| formula | space group | theory | result |
|---|---|---|---|
| MoTaAs4 | P1 | PBE | cell volume (Z = 1) 106.8 Å³ |
| Mn3Nb2Si | R-3m | r2SCAN | unit cell volume (hexagonal axes) 245.2 Å³; number of formula units Z 3 |
| h-ScN | P63/mmc | LDA | unit cell volume 51.22 Å³; number of atoms in the cell 4 |
| Ir3La8Te4S | R-3m | r2SCAN+rVV10 | unit-cell volume (hexagonal axes) 1448 Å³; number of formula units Z 3 |
| TiTe3 | P21/m | r2SCAN+rVV10 | unit cell volume (8 atoms) 218.0 Å³ |
| Al2GaAs3 | Cmc21 | r2SCAN+D3(BJ)-ATM | cell volume 542.3 Å³; number of atoms in the cell 24 |
| MoTaTi2Si4 | Pmm2 | PBE | volume of the unit cell (8 atoms) 121.0 Å³ |
| CoAgF5 | C2/c | r2SCAN+U | unit cell volume (28 atoms) 383.3 Å³; volume per atom 13.69 Å³ |
| tetragonal Ruddlesden-Popper Hf2Sr3O7 | I4/mmm | PBE | conventional cell volume (Z = 2) 358.7 Å³; volume per atom 14.95 Å³ |
| AuSrAs | P-6m2 | r2SCAN | unit cell volume 223.8 Å³; number of atoms in the cell 9 |
| TbOBr | P4/nmm | r2SCAN+rVV10 | unit-cell volume 120.6 Å³; number of formula units Z 2 |
| In4PAs2Sb | I-4 | PET-OMAD-S (machine-learned potential) | unit-cell volume 463.4 Å³; number of formula units Z 2; volume per atom 28.96 Å³ |